YCuAs₂ in P4/nmm was studied in r2SCAN, where its colour CIELAB (L*) equals 71, its colour CIELAB (a*) equals 6, its colour CIELAB (b*) equals 3 and its colour CIELAB (C*) equals 7.
Heusler Ru₂NbGa in Fm-3m was studied in r2SCAN, where its colour CIELAB (L*) equals 79, its colour CIELAB (a*) equals 1, its colour CIELAB (b*) equals -4 and its colour CIELAB (C*) equals 4.
Within r2SCAN, Sc₆Sb₂AsSe₃ in C2/m is found to have a colour CIELAB (L*) of 64, a colour CIELAB (a*) of 1, a colour CIELAB (b*) of -2 and a colour CIELAB (C*) of 2.
Within r2SCAN, Ca12Ag6Sn in Im-3 is found to have a colour CIELAB (L*) of 82, a colour CIELAB (a*) of -2, a colour CIELAB (b*) of 1 and a colour CIELAB (C*) of 3.
YTa₄C₄ in I4/m was studied in r2SCAN, where its colour CIELAB (L*) equals 77, its colour CIELAB (a*) equals 0.00, its colour CIELAB (b*) equals 0.00 and its colour CIELAB (C*) equals 0.00.
Within r2SCAN, Mn2CoAl3 in P4/mmm is found to have a colour CIELAB (L*) of 75, a colour CIELAB (a*) of 2, a colour CIELAB (b*) of 3 and a colour CIELAB (C*) of 4.
ZrCo4Al in F-43m was studied in r2SCAN, where its colour CIELAB (L*) equals 79, its colour CIELAB (a*) equals 1, its colour CIELAB (b*) equals 3 and its colour CIELAB (C*) equals 3.
Mg₃CuZn₂ in Cmcm was studied in r2SCAN, where its colour CIELAB (L*) equals 92, its colour CIELAB (a*) equals 1, its colour CIELAB (b*) equals -1 and its colour CIELAB (C*) equals 2.